Compound & Symmetry & Theory & Remark & Formation energy [eV per atom] \\
\hline
CuSi2P3 & Imm2, no. 44 & MS-PBEl & doubtful: it includes the strain energy of another functional's geometry & -0.20 \\